r²SCAN predicts that Ti₆P₂N [C2/m, no. 12] has a V/N of 13.8 A^3/atom.